Computed values

compound & space group & system & theory & remark & result \\
\hline
Bi12GaO20 & I23 & - & DFT-r2SCAN & - & unscreened Drude ħω_p 1.07 eV; energy of the lowest plasmon mode 0.56 eV; above-plasmon transparency window width 0.82 eV; percentage of solar radiation absorbed by an opaque slab 83 %; luminous transmittance of a 10 nm thick film 90 %; interband ε2 averaged over 800–2500 nm 0.67 \\
NaMnNpBr6 & P-31c & - & r2SCAN+U+rVV10 shifted to the HSE06 gap & - & ordinary-ray index of refraction at a wavelength of 589 nm 1.85; refractive index for 589 nm light polarised parallel to the c-axis 1.81 \\
Co2Cu5 & Immm & - & DFT-PBEsol & - & volume per atom 11 Å³ per atom \\
Ba2ZnSb2 & Ibam & - & HSEsol & - & ΔHf -1.0 eV atom⁻¹ \\
Ca2Cu3Ga4 & Fmmm & - & DFT-r2SCAN & - & N_3d(EF) of Ca in states/(eV·Ca atom) 0.51; N_3d(EF) of Cu in states/(eV·Cu atom) 0.089; N_4s(EF) of Ga in states/(eV·Ga atom) 0.073; N_4p(EF) of Ga in states/(eV·Ga atom) 0.43 \\
K6Cl5F & C2/m & - & r2SCAN+rVV10 & - & conduction-band effective mass 0.47 m0 \\
KSi2P3 & C2/c & Si antisite on the P site (SiP), site 8f at 0.13 0.19 0.32, in the growth that favours it most & r2SCAN with HSE06 band edges & - & formation energy (EF = Eg/2) 1.26 eV \\
Mg2CdSe3 & Cc & Al-for-Mg substitution (AlMg), site 4a at 0 0.08 0 & DFT-HSE06 & - & charge-state transition level (0/1+) referenced to the VBM 2.84 eV; charge-state transition level (0/1+) under the CBM 0.05 eV \\
Na2YSbTe4 & P2/m & - & r2SCAN+rVV10 & - & Sb–Te nearest-neighbor distance 3.07 Å; Y–Te nearest-neighbor distance 3.08 Å; Na–Te nearest-neighbor distance 3.21 Å \\
CsTa(PO4)2 & C2/m & - & DFT-r2SCAN & without LO-TO splitting & maximum zone-center phonon frequency (no LO-TO splitting) 1291 cm-1 \\
Ba2OSe & Pmn2_1 & vacancy on the Ba sublattice (VBa), site 2a at 0 0.07 0 & r2SCAN+rVV10 with HSE06 band edges & - & FWHM at 300 K of the luminescence from electron capture by a centre of charge -1 0.48 eV \\
Zn2SnSiAs4 & I-4 & Zn 2p3/2 core level & DFT-HSE06 & - & BE relative to the VBM 1018.50 eV \\
Cs2LaTa6O3Br15 & P-31c & - & r2SCAN+rVV10 & - & ΔHf -1.7 eV atom⁻¹ \\
TiTa2Ru6Al3 & P-3m1 & neutral Ta vacancy, 36-atom cell, from the pure elements & DFT (LDA) & doubtful: it includes the strain energy of another functional's geometry & formation energy E_f 5.7 eV \\
SbAlSe3 & R3m & - & HSE06+D3 & - & lowest Γ-point phonon frequency excluding acoustic modes (imaginary reported as negative) 53.36 cm-1 \\
NiSbO(PO4)2 & Pnma & - & r2SCAN+U & - & conduction-band effective mass 4.70 m0 \\